Task: estimate the DFT (r2SCAN) result for C15 CaNi<sub>2</sub>.
Answer: mean density of states in a window of roughly ±0.2 eV centred on E<sub>F</sub> 0.882 states/eV per atom, modulus of rigidity (Hill average) 44.52 GPa, E<sub>VRH</sub> 116.6 GPa, stiffness matrix element C11 150.8 GPa, stiffness matrix element C12 77.92 GPa and stiffness matrix element C44 50.90 GPa

Q: What does DFT (r2SCAN) give for Nb<sub>4</sub>B<sub>2</sub>SnTe (space group P-6m2) (+2.4% strain applied along the [11-20] axis)?
A: The mean density of states in a window of roughly ±0.2 eV centred on E<sub>F</sub> is 0.380 states/eV per atom, the strain-induced change in total energy is 5.232 meV atom⁻¹ and the stress along the uniaxial loading direction (positive for tension) is 4.220 GPa.

Q: What does hybrid DFT (HSE06) give for a (010)-oriented surface of Sc<sub>6</sub>PtCu<sub>5</sub> (space group Cmmm) (t<sub>film</sub> = 6.8 Å)?
A: The mean density of states in a window of roughly ±0.2 eV centred on E<sub>F</sub> is 0.606 states/eV per atom.

Task: estimate the revTPSS result for ordered TaMo<sub>0.5</sub>W<sub>2.5</sub> (space group P-4m2).
Answer: mean density of states in a window of roughly ±0.2 eV centred on E<sub>F</sub> 0.387 states/eV per atom

Task: estimate the v2-sregTM result for TaNi<sub>2</sub>Al (space group Fm-3m) (+0.5% (001) biaxial strain).
Answer: mean density of states in a window of roughly ±0.2 eV centred on E<sub>F</sub> 0.573 states/eV per atom and ⟨v<sub>F</sub>⟩ 3.620 10⁵ m/s

Task: estimate the DFT (r2SCAN) result for Zr<sub>6</sub>AlSn (space group P4/mmm).
Answer: mean density of states in a window of roughly ±0.2 eV centred on E<sub>F</sub> 0.815 states/eV per atom

Q: What does r²SCAN+rVV10 give for a two-dimensional (2D) nanosheet of CoSe (cobalt(II) selenide) (bilayer, one layer rotated by 180°, Se directly above Co)?
A: The mean density of states in a window of roughly ±0.2 eV centred on E<sub>F</sub> is 0.826 states/eV per atom and the binding energy per unit area between the two layers is 0.364 J/m2.

Q: What does DFT (PBEsol) give for ZrFeRhGa (space group F-43m)?
A: The mean density of states in a window of roughly ±0.2 eV centred on E<sub>F</sub> is 0.158 states/eV per atom and the ⟨v<sub>F</sub>⟩ is 2.880 10⁵ m/s.

Q: What does DFT-LDA give for a sheet of WReSeS3 (+2% uniaxial strain along a shortest lattice vector, other dimensions held)?
A: The mean density of states in a window of roughly ±0.2 eV centred on E<sub>F</sub> is 0.565 states/eV per atom.

Q: What does DFT (PBEsol) give for NbRhAl<sub>2</sub> (space group P4/mmm)?
A: The mean density of states in a window of roughly ±0.2 eV centred on E<sub>F</sub> is 0.388 states/eV per atom, the ⟨v<sub>F</sub>⟩ is 4.815 10⁵ m/s, the modulus of rigidity (Hill average) is 88.21 GPa, the E<sub>VRH</sub> is 226.9 GPa, the stiffness matrix element C11 is 302.0 GPa and the stiffness matrix element C12 is 107.0 GPa.

Q: What does DFT-LDA give for ScZr4Cd (space group Cmmm) (on the lattice of ScZr4In) (remark: doubtful: the average over energy may be far from the value at the Fermi level itself, and can even change the other way)?
A: The mean density of states in a window of roughly ±0.2 eV centred on E<sub>F</sub> is 1.284 states/eV per atom.

Q: What does r²SCAN+rVV10 give for Ti<sub>3</sub>Mn (space group Immm)?
A: The mean density of states in a window of roughly ±0.2 eV centred on E<sub>F</sub> is 0.712 states/eV per atom and the ⟨v<sub>F</sub>⟩ is 3.086 10⁵ m/s.

Task: estimate the vdW-DF-C09 result for Cs₂IrCl₄IBr (space group I4mm, No. 107).
Answer: mean density of states in a window of roughly ±0.2 eV centred on E<sub>F</sub> 0.961 states/eV per atom, spin polarization near E<sub>F</sub> -47.01 % and highest spin magnetic moment among all atomic sites 0.467 μB

Q: What does DFT (r2SCAN) give for L12 ZrRh<sub>3</sub> (+1.2% (111) biaxial strain)?
A: The mean density of states in a window of roughly ±0.2 eV centred on E<sub>F</sub> is 0.831 states/eV per atom, the ⟨v<sub>F</sub>⟩ is 4.591 10⁵ m/s, the strain-induced change in total energy is 6.387 meV atom⁻¹ and the half-trace of the in-plane stress tensor (compression negative) is 5.418 GPa.

Task: estimate the hybrid DFT (HSE06) result for ZrTaW<sub>2</sub>C<sub>4</sub> (space group C2/m) (at 4.5 GPa).
Answer: mean density of states in a window of roughly ±0.2 eV centred on E<sub>F</sub> 0.164 states/eV per atom

Task: estimate the r²SCAN+SOC result for Zr<sub>2</sub>MoAg (space group P4/mmm).
Answer: mean density of states in a window of roughly ±0.2 eV centred on E<sub>F</sub> 0.813 states/eV per atom and ⟨v<sub>F</sub>⟩ 3.926 10⁵ m/s

Q: What does optB88-vdW give for Ti<sub>5</sub>Ru<sub>3</sub> (space group P4/mmm) (+0.8% (100) biaxial strain)?
A: The mean density of states in a window of roughly ±0.2 eV centred on E<sub>F</sub> is 0.721 states/eV per atom.

Task: estimate the PBEsol+SOC result for Cu<sub>8</sub>Co (space group I4/mmm).
Answer: mean density of states in a window of roughly ±0.2 eV centred on E<sub>F</sub> 0.701 states/eV per atom, highest spin magnetic moment among all atomic sites 1.141 μB and max. abs. orbital moment on a single atom 0.146 μB

Q: What does r²SCAN+SOC give for cubic triniobium tin (-3% (110) biaxial strain) (remark: doubtful: the cells may differ in a second way, such as a distortion that only some of them made, so their differences needn't come from the stated change)?
A: The mean density of states in a window of roughly ±0.2 eV centred on E<sub>F</sub> is 1.078 states/eV per atom.

Q: What does BEEF-vdW give for WReS<sub>3</sub>Te (space group P3m1)?
A: The mean density of states in a window of roughly ±0.2 eV centred on E<sub>F</sub> is 0.385 states/eV per atom.

Task: estimate the PBEsol+SOC result for NpFe<sub>2</sub>Si<sub>2</sub> (space group I4/mmm) (+4.5% (001) biaxial strain) (remark: doubtful).
Answer: mean density of states in a window of roughly ±0.2 eV centred on E<sub>F</sub> 1.767 states/eV per atom and highest spin magnetic moment among all atomic sites 0.007 μB

Q: What does WC give for In2SnN (space group P63/mmc)?
A: The mean density of states in a window of roughly ±0.2 eV centred on E<sub>F</sub> is 0.449 states/eV per atom.

Q: What does optB88-vdW give for Ir<sub>7</sub>Al<sub>3</sub> (space group C2/m) (-1% (010) biaxial strain)?
A: The mean density of states in a window of roughly ±0.2 eV centred on E<sub>F</sub> is 0.495 states/eV per atom.

Q: What does DFT-LDA give for Sc<sub>4</sub>S (space group R-3m) (at 1 GPa)?
A: The mean density of states in a window of roughly ±0.2 eV centred on E<sub>F</sub> is 1.297 states/eV per atom.